Computed values

MgCo4Ga3 [R-3m] was studied in r2SCAN meta-GGA, where its unit cell volume (hexagonal axes) equals 282.6 Å³ and its number of atoms in the cell equals 24.
Within HSEsol, CdPb4Te5 [I4/mmm] is found to have a unit cell volume (20 atoms) of 642.8 Å³.
Lu4SiCCl4 [P2/m] was studied in PBEsol+D3(BJ), where its unit cell volume equals 206.0 Å³, its number of formula units Z equals 1 and its volume per atom equals 20.60 Å³.
Zr2Sn2S7Se [P3m1] was studied in PET-OMat-S+D3(BJ) (machine-learned potential), where its unit cell volume equals 272.4 Å³ and its number of formula units Z equals 1.
Within GGA-PBEsol, Cd2Ta2O7 [Fd-3m] is found to have a unit cell volume of 1118 Å³, a number of formula units Z of 8 and a volume per atom of 12.70 Å³.
GaBNSb [P3m1] was studied in GGA-PBEsol, where its unit cell volume equals 59.99 Å³ and its number of atoms in the cell equals 4.
V4NbGa3 [I4/mmm] was studied in GGA-PBEsol, where its unit cell volume equals 224.2 Å³ and its number of atoms in the cell equals 16.
Mg2PtO4 [Pbam] was studied in optB86b-vdW, where its unit cell volume equals 144.5 Å³ and its number of atoms in the cell equals 14.